[PBE+U] hexagonal Lu2GdFe7Si2 (space group #194) (remark: another spin order may be lower): total spin moment per formula unit = 4.22 μB
[r2SCAN meta-GGA] cubic Mn3S4 (space group #227): net moment = 8.00 μB/formula unit